First-principles data

With r2SCAN+D3(BJ)-ATM, we obtain for AuAgY₂Ca₂Te₆ [Amm2, No. 38] a formation energy of -1.3 eV per atom.
With hybrid DFT (HSE06), we obtain for scheelite-type BaMoO4 [I41/a] a formation energy of -2.6 eV per atom. In experiments on it, the formation enthalpy is -370 kcal/mol, or -2.67 eV/atom (298 K).
Calculations on KHPo [Pm, No. 6] with r2SCAN+rVV10 yield a formation energy of -0.6 eV per atom.
With DFT (r2SCAN), we obtain for BaMg3 [Cmcm] a formation energy of 0.0 eV per atom.
Calculations on Sc8AsTe4Se3 [R-3m] with DFT (r2SCAN) yield a formation energy of -1.5 eV per atom.
Calculations on CsH2BrF8 [C2/m] with DFT (r2SCAN) yield a formation energy of -1.6 eV per atom.
With hybrid DFT (HSE06), we obtain for Zn2Zr3O8 [C2/m] a formation energy of -2.8 eV per atom.
With r2SCAN+rVV10, we obtain for Be₂MgSe₃ [Cc, No. 9] a formation energy of -1.1 eV per atom.
Calculations on Ca₄O₃ [P3̄m1, No. 164] with DFT (r2SCAN) yield a formation energy of -2.7 eV per atom.
Calculations on Sr3Pd2Au9 [Immm] with DFT (r2SCAN) yield a formation energy of -0.6 eV per atom.
With DFT (r2SCAN), we obtain for Zn₃BaO₄ [C222₁, No. 20] a formation energy of -1.9 eV per atom.
Calculations on TiGeO3 [R-3] with r2SCAN+U+rVV10 yield a formation energy of -2.4 eV per atom.